First-principles data

Task: estimate the DFT (PBE) result for Fe2SiO4 [Fmm2].
Answer: magnetic moment 0.00 μB per formula unit

Task: estimate the r2SCAN meta-GGA result for MnCr₂TeO₈ [Cmmm] (remark: not the ground state).
Answer: total spin moment per formula unit 9.0 μB